Task: estimate the HSE06 result for monoclinic GaBeKBr$_{4}$ in #11.
Answer: calculated band gap 4.64 eV

Q: What does vdW-DF3-opt2 give for orthorhombic AsOF in #62?
A: The calculated band gap is 4.02 eV.

Task: estimate the DD-r2SCANH with spin-orbit coupling result for cubic SnRhZrLi in #216.
Answer: calculated band gap 1.75 eV

Task: estimate the r2SCAN+SOC result for cubic AuPt$_{3}$ in #221.
Answer: calculated band gap 0.00 eV

Q: What does r2SCAN give for MgHgO2 in R-3m (+2% uniaxial strain along [1-100], other dimensions held)?
A: The calculated band gap is 2.25 eV.

Q: What does r2SCAN give for tetragonal YLaSb in #129?
A: The calculated band gap is 0.00 eV.

Task: estimate the r2SCAN+rVV10 result for Zr(BH4)2F2 in Fmm2.
Answer: calculated band gap 4.95 eV

Task: estimate the HSE06 result for tetragonal Cu$_{2}$PdFe in #119 (spins parallel).
Answer: calculated band gap 0.00 eV